1. zinc-blende boron arsenide, O_i diffusion, neutral charge state: CCSD(T) embedded in RPA+ (remark: In earlier runs, with structures that HSE06 relaxed itself, its barrier was 2.33 eV, so r2SCAN's may not suit this or the later methods; The region's orbitals weren't clearly set apart from the rest in both structures, so the two regions may not be alike; The program warned of embedding_orbital_count_uncertain; this method missed its lab check) migration barrier (in all three dimensions) 2.35 eV
2. MnSbO2At (P2_1/m, monoclinic): DFT (r2SCAN) mean spins with what they induce (Mn) 4.95 μB
3. IrO3 (Fd-3m): DFT (r2SCAN) shear modulus 87 GPa, Young's modulus 213 GPa
4. strontium lanthanum phosphide (Sr3LaP3) (P2_13, cubic), (210) surface, terminated by 2 Sr over P, from the bulk band edges: r²SCAN+rVV10 surface electron affinity 1.73 eV